Simulation summary

Crystal & Space group & Theory & V/N [Å³/atom] \\
\hline
plutonium tetrabromide & C2/m & r2SCAN+rVV10 & 33.0 \\